Within DFT (PBE), ZnSiP2 (Pmn21) is found to have a cell volume V (8 atoms) of 156.2 Å³. zinc-blende BeS (F-43m) was studied in AM05, where its cell volume V equals 114.0 Å³, its number of formula units Z equals 4 and its volume per atom equals 14.25 Å³.